DFT results

Task: estimate the HSE06 result for UScBa2O6 in Fm-3m.
Answer: computed band gap E_g 4.0 eV

Q: What does HSE06 give for SnZnCu2Te2Se2 in Fmm2?
A: The computed band gap E_g is 0.3 eV.